Calculated properties

* B2 VMn: HSE computed bandgap 0.00 eV
* Ag3Ni3TeO8 in C2/m: HSE computed bandgap 0.00 eV
* FrAu2CuSe2 (francium gold copper selenide) in C2/m, +2% [010] uniaxial strain, lateral dimensions fixed: DSH computed bandgap 3.11 eV
* MnWO4 (manganese tungsten oxide) in Cmcm: HSE computed bandgap 4.63 eV
* ReP3 (rhenium phosphide) in Pnma: r²SCAN computed bandgap 0.24 eV
* Ca2Al2O5 (calcium aluminum oxide) in Ima2: PBEsol0 computed bandgap 5.94 eV
* Sn3F8 in P21/c: HSE computed bandgap 4.50 eV
* Si3Se2S4 in Fdd2: HSE computed bandgap 3.53 eV